Computed values

According to r2SCAN meta-GGA, FeCo5Ni2 (space group I4/mmm, No. 139) has a calculated electronic band gap of 0.0 eV.
According to r²SCAN+rVV10, As2S3O12 (space group P2_1/c, No. 14) has a calculated electronic band gap of 5.3 eV.